DFT results

- TiGeO4 [Cmmm], temperature: 300, mass of: Ge, mass: 300.0: Boltzmann equation in the hybrid HSE06, with Ge's mass set to 300 average lattice thermal conductivity at 300 K from the Boltzmann transport equation (HSE06, mass of one element changed) 18.59 W/m-K, phonon thermal conductivity κph in the best heat-conducting direction at 300 K from HSE06 Boltzmann transport, with the mass of one atomic species altered 25.69 W/m-K, smallest eigenvalue of κ_lat (HSE06, phonon BTE, T = 300 K, one element's mass altered) 14.23 W/m-K, lattice thermal conductivity anisotropy ratio κ_max/κ_min at 300 K (BTE, HSE06, one element's mass changed) 1.81, directionally averaged lattice thermal conductivity of the isotopically pure crystal at 300 K from the Boltzmann transport equation using HSE06, with an altered atomic mass for one element 19.63 W/m-K, mean frequency-normalised phonon broadening at 300 K from HSE06 Boltzmann transport with one element's atomic mass artificially changed 2.12 %